Calculated properties

Compound, Symmetry, Functional, Result
trigonal YTiSbO6, P312, DFT-HSE06, calculated Eg^dir 4.79 eV
rhombohedral Bi2TeS2, R3m, DFT-HSE06, calculated Eg^dir 1.16 eV
monoclinic MnGeO2Br, P21/m, DFT-HSE06, calculated Eg^dir 1.71 eV
monoclinic Hf2V2O8(SO4), Cc, DFT-HSE06, calculated Eg^dir 4.67 eV; calculated electronic band gap Eg with SOC included 4.59 eV; calculated min. direct gap (incl. SOC) 4.67 eV
monoclinic LaIn2PuTe4, P2/m, DFT-HSE06, calculated Eg^dir 0.66 eV
tetragonal K2TeBr2Cl4, I4/m, DFT-HSE06, calculated Eg^dir 3.34 eV; calculated electronic band gap Eg with SOC included 2.84 eV; calculated min. direct gap (incl. SOC) 3.22 eV
rhombohedral AgMnCl3, R-3, DFT-HSE06, calculated Eg^dir 4.03 eV
monoclinic Ga2Al2GeO8, C2/m, DFT-HSE06, calculated Eg^dir 5.03 eV
rhombohedral BaCa2MoO6, R-3, DFT-HSE06, calculated Eg^dir 4.05 eV; calculated electronic band gap Eg with SOC included 4.00 eV
monoclinic Cu2HfS3, C2/m, DFT-HSE06, calculated Eg^dir 1.61 eV; calculated electronic band gap Eg with SOC included 1.57 eV; calculated min. direct gap (incl. SOC) 1.61 eV
monoclinic Ca5Sn2N6, C2/m, DFT-HSE06, calculated Eg^dir 2.37 eV; calculated electronic band gap Eg with SOC included 2.37 eV; calculated min. direct gap (incl. SOC) 2.37 eV
monoclinic Ag2F5, C2/m, DFT-HSE06, calculated Eg^dir 1.77 eV
rhombohedral Li6OCl4, R-3c, DFT-HSE06, calculated Eg^dir 5.78 eV; calculated electronic band gap Eg with SOC included 5.76 eV
C11H15LaO10, P-1, r²SCAN+rVV10, calculated Eg^dir 3.18 eV
ReTe2, P-1, GW (G0W0@r²SCAN), calculated Eg^dir 1.20 eV; quasiparticle renormalization factor Z at the VBM 0.77; spectral weight of the quasiparticle peak at the CBM 0.76; calculated electronic band gap Eg with SOC included 0.91 eV; calculated min. direct gap (incl. SOC) 1.13 eV
C19H15O2P, P-1, DFT-HSE06, calculated Eg^dir 3.35 eV; calculated electronic band gap Eg with SOC included 3.33 eV